Within r2SCAN, As1 Sc1 Te1 (space group P4/nmm) is found to have an E_hull of 73 meV atom⁻¹, a cohesive energy of 4.14 eV/atom, an electronic DOS g(E_F) of 0.32 per eV per atom, a Sommerfeld constant without mass enhancement of 2.22 mJ/(mol K²), a crystallographic density D_x of 6.12 g/cm^3 and a ΔH_f (incl. SOC) of -1.080 eV/atom.
Mo2 Ni1 Ti2 (space group I4/mmm) was studied in r2SCAN, where its E_hull equals 0.0 meV atom⁻¹, its cohesive energy equals 5.32 eV/atom, its electronic DOS g(E_F) equals 0.51 per eV per atom, its Sommerfeld constant without mass enhancement equals 6.00 mJ/(mol K²) and its crystallographic density D_x equals 7.78 g/cm^3.
C14 Laves phase TbRe₂ was studied in r2SCAN (remark: 4f levels left out), where its E_hull equals 0.0 meV atom⁻¹, its electronic DOS g(E_F) equals 0.73 per eV per atom, its Sommerfeld constant without mass enhancement equals 5.19 mJ/(mol K²), its crystallographic density D_x equals 15.81 g/cm^3 and its ΔH_f (incl. SOC) equals -0.243 eV/atom.
ScTi4Se8 (space group C2) was studied in r2SCAN, where its E_hull equals 17 meV atom⁻¹, its cohesive energy equals 4.76 eV/atom, its electronic DOS g(E_F) equals 0.08 per eV per atom, its Sommerfeld constant without mass enhancement equals 2.3 mJ/(mol K²) and its crystallographic density D_x equals 5.00 g/cm^3.
Cu1 Ga1 Hf1 Rh1 (space group F4̄3m) was studied in r2SCAN, where its E_hull equals 97 meV atom⁻¹, its cohesive energy equals 5.20 eV/atom, its electronic DOS g(E_F) equals 0.54 per eV per atom, its Sommerfeld constant without mass enhancement equals 5.08 mJ/(mol K²), its crystallographic density D_x equals 11.41 g/cm^3 and its ΔH_f (incl. SOC) equals -0.568 eV/atom.
Ba2 Bi4 Pd1 Pt3 (space group P4̄m2) was studied in r2SCAN+rVV10, where its E_hull equals 9 meV atom⁻¹, its cohesive energy equals 4.44 eV/atom, its electronic DOS g(E_F) equals 0.54 per eV per atom, its Sommerfeld constant without mass enhancement equals 12.6 mJ/(mol K²), its crystallographic density D_x equals 11.5 g/cm^3 and its ΔH_f (incl. SOC) equals -0.618 eV/atom.
Within r2SCAN, In6 Sc1 Y5 (space group Immm) is found to have an E_hull of 29 meV atom⁻¹, a cohesive energy of 3.83 eV/atom, an electronic DOS g(E_F) of 0.51 per eV per atom, a Sommerfeld constant without mass enhancement of 14.5 mJ/(mol K²) and a crystallographic density D_x of 6.33 g/cm^3.
Measurements on CoBe12 (I4/mmm) find a density of 2.493 g/cm³ (X-ray density). Within r2SCAN, CoBe12 (space group I4/mmm) is found to have an E_hull of 59 meV atom⁻¹, a cohesive energy of 3.88 eV/atom, an electronic DOS g(E_F) of 0.15 per eV per atom, a Sommerfeld constant without mass enhancement of 4.7 mJ/(mol K²) and a crystallographic density D_x of 2.67 g/cm^3.
Within r2SCAN, La1 Tl1 Zn1 (space group P6₃/mmc) is found to have an E_hull of 45 meV atom⁻¹, a cohesive energy of 2.95 eV/atom, an electronic DOS g(E_F) of 0.31 per eV per atom, a Sommerfeld constant without mass enhancement of 2.22 mJ/(mol K²), a crystallographic density D_x of 8.63 g/cm^3 and a ΔH_f (incl. SOC) of -0.496 eV/atom.
Cs2ZnV3F12 (space group R-3m) was studied in r2SCAN+U, where its E_hull equals 4 meV atom⁻¹, its electronic DOS g(E_F) equals 0.26 per eV per atom, its Sommerfeld constant without mass enhancement equals 11.2 mJ/(mol K²) and its crystallographic density D_x equals 4.13 g/cm^3.
As2 Eu1 O8 Zr1 (space group C2/m) was studied in r2SCAN, where its E_hull equals 75 meV atom⁻¹, its cohesive energy equals 5.37 eV/atom, its electronic DOS g(E_F) equals 0.16 per eV per atom, its Sommerfeld constant without mass enhancement equals 4.4 mJ/(mol K²) and its crystallographic density D_x equals 4.85 g/cm^3.
Within r2SCAN, Pd4 Sn3 Sr4 (space group C2/c) is found to have an E_hull of 0.0 meV atom⁻¹, a cohesive energy of 3.84 eV/atom, an electronic DOS g(E_F) of 0.42 per eV per atom, a Sommerfeld constant without mass enhancement of 10.9 mJ/(mol K²), a crystallographic density D_x of 6.63 g/cm^3 and a ΔH_f (incl. SOC) of -0.800 eV/atom.